With r2SCAN, we obtain for Zr12AgIn3 (space group P4/mmm) a shear modulus of 46.2 GPa, an elastic modulus of 120 GPa, a lateral contraction ratio ν of 0.30, a theoretical density of 7.29 g/cm3, a bulk modulus B of 99.8 GPa and a universal anisotropy factor AU of 0.46.
With PBEsol, we obtain for tetragonal CaNaN₄ (space group P4/mmm) a shear modulus of 32 GPa and an elastic modulus of 81 GPa.
Calculations on trigonal Ta₂Sr₄O₉ (space group P-3c1) with r2SCAN yield a shear modulus of 42 GPa and an elastic modulus of 112 GPa.
With r2SCAN, we obtain for hexagonal RhNiTa (space group P6₃/mmc) a shear modulus of 90.2 GPa, an elastic modulus of 243 GPa, a lateral contraction ratio ν of 0.34, a theoretical density of 13.7 g/cm3, a bulk modulus B of 260 GPa and a universal anisotropy factor AU of 0.79.
Calculations on tetragonal Bi₂O₇Se₂ (space group P4₂/ncm) with r²SCAN+rVV10 yield a shear modulus of 31 GPa and an elastic modulus of 83 GPa.
With r²SCAN+U, we obtain for monoclinic Mn₄CaO₆ (space group P2₁) a shear modulus of 63.9 GPa, an elastic modulus of 166 GPa, a lateral contraction ratio ν of 0.30, a theoretical density of 4.81 g/cm3, a bulk modulus B of 131 GPa and a universal anisotropy factor AU of 0.26.
With r2SCAN, we obtain for tetragonal Pd₅Co₃ (space group P4/mmm) a shear modulus of 64.8 GPa, an elastic modulus of 174 GPa, a lateral contraction ratio ν of 0.34, a theoretical density of 10.8 g/cm3, a bulk modulus B of 181 GPa and a universal anisotropy factor AU of 2.2.
With r2SCAN, we obtain for orthorhombic Rh₅Nb (space group Cmmm) a shear modulus of 147 GPa, an elastic modulus of 374 GPa, a lateral contraction ratio ν of 0.27, a theoretical density of 11.8 g/cm3, a bulk modulus B of 270 GPa and a universal anisotropy factor AU of 0.37.